Simulation summary

trigonal MgBa3Te2O9 (P-3m1, trigonal)
functional: DFT (r2SCAN)
sunlight absorbed by an opaque piece: 75 %
daylight through a 10 nm film: 91 %
width of hyperbolic range: 0.00 eV
mean interband ε2 from 800 to 2500 nm: 7.9

glassy silicon magnesium oxide (Mg/(Si+Mg) = 0.21)
functional: r2SCAN with HSE06's shift
remark: a learned potential made the glass
calculated Tauc gap: 6.587 eV
refractive index at 633 nm: 1.505

ZrAuAl (F-43m)
functional: EAM (force field)
lowest optical phonon at the zone centre (negative if imaginary): 140.0 cm⁻¹

glassy SiAlPOx (Si:Al:P = 54:31:15)
functional: r2SCAN+rVV10
remark: a learned potential made the glass
Cahill-Pohl minimum thermal conductivity at 300 K: 1.1 W/(m K)
Cahill-Pohl minimum thermal conductivity at high temperature: 1.2 W/(m K)
longitudinal speed of sound: 5.92 km/s
transverse speed of sound: 3.49 km/s

Sr4Ca4Ti3Ge5O24 (P1), (010) surface
functional: DFT (r2SCAN)
surface energy: 1.2 J/m2

hexagonal SnCuTb3S7 (P63, hexagonal), at 300 K
functional: DFT (r2SCAN)
lattice thermal conductivity within one 100 nm grain (a): 0.78 W/(m K)
lattice thermal conductivity within one 100 nm grain (b): 0.78 W/(m K)
lattice thermal conductivity within one 100 nm grain (c): 1.0 W/(m K)

orthorhombic Bi3Sn2Au6Sb (Amm2, orthorhombic)
functional: optB88-vdW
density of states within about 0.4 eV of the Fermi level: 0.439 states/eV per atom

orthorhombic BaV2O8Se (Pnma, orthorhombic)
functional: r2SCAN shifted to the HSE06 gap
onset of direct absorption at 1 per μm: 3.38 eV
calculated onset above band gap: 0.13 eV
onset of direct absorption at 10 per μm: 3.72 eV
direct absorption at 589 nm: 0.00 per μm
efficiency of an ideal solar cell 0.5 μm thick by direct absorption: 1.8 %

Ba2BiUS6 (C2/m)
functional: r2SCAN+rVV10
sizes of spin moments (with spin-orbit coupling, U): 1.10 μB

tetragonal Pt2NbTi5(100) surface (P-4m2, tetragonal), TiNbPt-terminated, with Ti beneath
functional: DFT (r2SCAN)
work function: 4.3 eV

tetragonal Pd4CaSi3 (P4/mmm, tetragonal)
functional: DFT (r2SCAN)
elastic constant (C11): 188 GPa
elastic constant (C12): 99.4 GPa
elastic constant (C13): 102 GPa
elastic constant (C33): 230 GPa
elastic constant (C44): 55.4 GPa
elastic constant (C66): 18.5 GPa

cubic SrF2, free holes
functional: HSE06 + SOC
Seebeck coefficient at 600 K (doping 1e+18 per cm³): 937 μV/K
Seebeck coefficient at 600 K (doping 1e+19 per cm³): 739 μV/K
Seebeck coefficient at 600 K (doping 1e+20 per cm³): 540 μV/K
Seebeck coefficient at 600 K (doping 1e+21 per cm³): 343 μV/K

CaCmV2O6 (Pc)
functional: r2SCAN+U
energy above hull: 0.0 meV/atom
density: 7.16 g/cm³
net moment: 4 μB per formula unit
formation energy with spin-orbit coupling: -3.044 eV/atom

CaV(CO3)2 (R-3)
functional: r2SCAN+U
net magnetic moment: 0.3 μB/atom

SnIrSe (P21/c), at 600 K
functional: DFT (r2SCAN)
median free path (heat carriers): 51 nm
median speed (heat carriers): 2.5 km/s
median lifetime (heat carriers): 16 ps

tetragonal Rh2EuGe2 (I4/mmm, tetragonal)
functional: DFT (r2SCAN)
permittivity at 633 nm (ε1): 0.22
permittivity at 633 nm (ε2): 16

monoclinic Hg2Ge2As3P (C2, monoclinic)
functional: r2SCAN + SOC
remark: The undoped crystal's own electrons and holes change the coefficient by 10 μV/K or more up to 10¹⁹ per cm³ at 300 K, up to 10¹⁹ at 600 K and up to 10²⁰ at 900 K, and the second set's often at heavier doping and lower temperature too. Those values, of which some even have their sign reversed, hang on the gap, and on giving electrons and holes the same relaxation time. r2SCAN usually makes a gap too narrow. HSE06 gives these bands a gap of 0.04 eV
undoped conductivity over relaxation time (best conducting, 300 K): 0.83 ×10¹⁸ per Ω m s
undoped conductivity over relaxation time (best conducting, 600 K): 2.3 ×10¹⁸ per Ω m s
undoped conductivity over relaxation time (best conducting, 900 K): 4.0 ×10¹⁸ per Ω m s
undoped conductivity over relaxation time (second, 300 K): 0.38 ×10¹⁸ per Ω m s
undoped conductivity over relaxation time (second, 600 K): 1.4 ×10¹⁸ per Ω m s
undoped conductivity over relaxation time (second, 900 K): 2.8 ×10¹⁸ per Ω m s

Y2Pt2Te (P-6m2)
functional: DFT (LDA)
density of states within about 0.2 eV of the Fermi level: 1.224 states/eV per atom

orthorhombic Al2PbS4 (Cccm, orthorhombic), electron carriers
functional: HSE06 + SOC
Seebeck coefficient at 300 K (doping 1e+18 per cm³): -527 μV/K
Seebeck coefficient at 300 K (doping 1e+19 per cm³): -330 μV/K
Seebeck coefficient at 300 K (doping 1e+20 per cm³): -144 μV/K
Seebeck coefficient at 300 K (doping 1e+21 per cm³): -35 μV/K

Sc4Ir2ZnGa (R-3m), 193Ir Mössbauer spectrum
functional: DFT (r2SCAN)
isomer shift against Ir metal (Ir): 1.72 mm/s

ThSi2-type BaGe2 (I41/amd)
functional: r2SCANh
formation energy: -0.6 eV/atom

AgScP2Se6 (P-31c), (0001) surface, ending in 3 Se over P
functional: r2SCAN+rVV10
outer atoms move out from slab middle (Se): 0.02 Å

ZnS polytype 54R
functional: DFT (r2SCAN)
electron mass (in the ab plane): 0.21 m_e
electron mass (along c): 0.24 m_e
lab value: ZnS (wurtzite, P63mc): electron mass = 0.28 m_e (in the basal plane), electron mass = 0.28 m_e (along c)

orthorhombic ZnBa2Se3 (Pnma, orthorhombic)
functional: r2SCAN+rVV10
gap slope with pressure: -38.6 meV/GPa
calculated gap slope with log volume: 1.63 eV
calculated least direct gap slope with log volume: 1.63 eV
hydrostatic bulk modulus: 42.2 GPa